First-principles data

formula; symmetry; case; theory; MLFF-predicted energy of ordering for MLFF-relaxed structures not relaxed in DFT [meV atom⁻¹]
Cr3Ir4MoO20; P1; pair: Cr Mo; a learned potential, in random cells that it relaxed and DFT didn't; 1